At the r²SCAN with HSE06 band edges level, a selenium dopant on a bromine site (Se_{Br}) in NdBi2O4Br (P4/mmm, no. 123) (in the growth that favours it most) shows a defect formation energy at the valence band maximum (q = 0) of 0.62 eV and a defect formation energy at the valence band maximum (q = -1) of 1.73 eV.
According to LDA, Ge3Pb4C5 (P3m1) has a density of states within about 0.4 eV of the Fermi energy of 0.309 states/eV per atom.
At the r2SCAN level, antiperovskite Li3HTe shows an electron effective mass for density of states calculations of 2.2 m₀, an effective density of states in the conduction band at 300 K of 8.2e+19 per cm³, an energy distance from the lowest conduction band to the next of 0.00 eV, a m_h* of 0.39 m₀, a m_dh* of 1.3 m₀ and an effective valence band density of states (300 K) of 3.7e+19 per cm³.
At the r²SCAN+rVV10 shifted to the HSE06 gap level, Rb3Cu3As2 (R-3m) shows a calculated offset of the absorption onset above the band gap of 0.11 eV, a threshold energy for direct absorption of 10 per micrometer of 2.48 eV, a direct absorption coefficient at 589 nm of 0.24 per μm and a η_max of an ideal 0.5 μm thick solar cell (direct transitions only) of 18.3 %.
According to MEAM (force field), CrNi5 (P4/mmm, no. 123) has a second-order elastic constant C44 of 117.3 GPa, a Poisson's ratio (Hill) of 0.307, a longitudinal wave velocity of the polycrystalline aggregate of 5.847 km/s, a speed of sound (shear waves, polycrystal) of 3.087 km/s and a Debye temperature from elastic wave velocities of 460.7 K.
According to HSE06, BaSr4N2S2 (C2/m, no. 12) has a calculated min. direct gap of 1.766 eV.
According to r2SCAN, Rh2CuGa (P4/mmm, no. 123) has a zz component of the Rh electric-field-gradient tensor in its principal axis system of -1.58 ×10²¹ V/m², a rhodium electric field gradient (EFG) asymmetry parameter of 0.93, a zz component of the Cu electric-field-gradient tensor in its principal axis system of -0.53 ×10²¹ V/m², a copper electric field gradient (EFG) asymmetry parameter of 0.00, a magnitude of the Cu quadrupole coupling constant of 2.83 MHz and a highest Cu NQR frequency of 1.42 MHz.
At the r2SCAN level, Y3Pt2Ag (Cmmm, no. 65) shows an unscreened Drude plasma energy of 5.44 eV, a minimum Drude plasma frequency over polarization directions of 4.79 eV, a lowest plasmon energy of 12.07 eV, a −ε′/ε″ (633 nm) of 0.40, a solar absorptance α_s (opaque) of 39 % and a T_lum (film thickness 10 nm) of 48 %.